* titanium aluminium carbide 312 MAX phase: r2SCAN+D3(BJ) cell volume V (12 atoms) 149.6 Å³
* MnLaPN in P4/nmm, No. 129: r2SCAN cell volume V 119.8 Å³, number of formula units Z 2, volume per atom 14.98 Å³
* Ga3Nb3N8 in Pm: SevenNet-l3i5 (machine-learned potential) cell volume V (14 atoms) 198.8 Å³
* Be2Zn2STe3 in Pmm2: PBEsol+U cell volume V (8 atoms) 179.1 Å³
* FeB-type TiSi in Pnma: PBEsol cell volume V (Z = 4) 116.1 Å³
* Co7Ge3Si in P-6m2, No. 187: HSE06 (remark: doubtful) cell volume V (Z = 1) 137.5 Å³, volume per atom 12.50 Å³
* Co2HfBSi in I4mm, No. 107: r2SCAN cell volume V 114.9 Å³, number of formula units Z 2, volume per atom 11.49 Å³
* GaCdAsS in R3m, No. 160: HSE06+D3 cell volume V (hexagonal axes, 12 atoms) 277.6 Å³